Simulation summary

[DFT (PBE)] As6Co11Mg3P in Pm (remark: another spin order may be lower): total spin moment = 0.6 μB per formula unit
[r2SCAN meta-GGA] Mo3Al4B2 in C2/m: magnetic moment = 0.00 μB per formula unit
[r2SCAN meta-GGA] AgCTi2 in P-3m1: net moment m per formula unit = 0.00 μ_B
[r²SCAN+rVV10] Ca2InS3 in P-3m1: total magnetic moment = 0.00 μB per formula unit
[r²SCAN+rVV10] Cl6K2LuNa in Fm-3m: net magnetic moment = 0.00 μB per formula unit
[HSE06 hybrid DFT] As2Cs4MnS8 in P-1: magnetic moment per formula unit = 0.00 μB
[rSCAN] Na2MnSnBr6 in R3 (remark: another spin order may be lower): total spin moment = 5.0 μB/formula unit
[HISS] DyMoO4 in I41/amd (remark: another spin order may be lower): net magnetisation = 4.00 μB per formula unit
[r2SCAN meta-GGA] NiScSi in P6_3/mmc: magnetic moment = 0.00 μB/formula unit
[r²SCAN+rVV10] BHf5Ir3 in P6_3/mcm: total magnetic moment = 0.00 μB per formula unit
[r2SCAN meta-GGA] Pd4Rh4TeZn6 in I4mm: total magnetic moment per formula unit = 0.00 μB
[r2SCAN meta-GGA] MoNb4Sn2Ti in R3m: net magnetic moment = 1.02 μB/formula unit
[r2SCAN meta-GGA] Al6CuRu5 in Immm: total magnetic moment = 0.00 μB/formula unit
[DFT-LDA] NbIrSn in F-43m: magnetic moment = 0.00 μB per formula unit
[r2SCAN meta-GGA] SSe4 in C2: total magnetic moment = 0.00 μB per formula unit
[r2SCAN meta-GGA] dicobalt phosphide in Fm-3m: magnetic moment = 0.00 μB per formula unit
[rVV10] Hf2ZrV2Se10 in C2/m (remark: another spin order may be lower): net magnetic moment = 2.29 μB per formula unit
[r2SCAN meta-GGA] AgSe5 in C2: total magnetic moment = 0.00 μB/formula unit
[HSE06 hybrid DFT] Co2B in C2/m (remark: another spin order may be lower): total spin moment = 3.41 μB/formula unit
[HSE06 hybrid DFT] Co2FeRh in I-4m2 (remark: another spin order may be lower): magnetic moment = 8.07 μB/formula unit
[r2SCAN meta-GGA] La4Mg3Ni in P4/mmm: total magnetic moment = 0.00 μB/formula unit
[r2SCAN meta-GGA] Y2P in R-3m: net moment per formula unit = 0.00 μB
[r2SCAN meta-GGA] Ca5F22Zr3 in P2_12_12: total magnetic moment per formula unit = 0.00 μB
[r²SCAN+rVV10] BCFe2 in Amm2 (remark: another spin order may be lower): total magnetic moment = 5.14 μB per formula unit
[HSE06 hybrid DFT] ZnMn2SnO6 in R3: total spin moment = 8.0 μB/formula unit
[r2SCAN meta-GGA] La3NiGeS7 in P1: net magnetic moment = 0.00 μB per formula unit
[r²SCAN+rVV10] TlSb3S5 in P21/c: magnetic moment = 0.00 μB/formula unit
[DFT (PBE)] BeKP in P6_3/mmc: total spin moment = 0.00 μB/formula unit
[r2SCAN meta-GGA] Ba3O8Ti3 in Cmmm (remark: the magnetic order is undecided): total spin moment = 0.55 μB per formula unit
[r2SCAN meta-GGA] AgAlCd2S4 in I-42m: magnetic moment = 0.00 μB/formula unit
[r2SCAN meta-GGA] ErPd2Si in Pnma (remark: 4f moments left out): net moment = 0.00 μB/formula unit
[r2SCAN meta-GGA] CaHg6Zr in Fm-3m: net magnetic moment = 0.00 μB/formula unit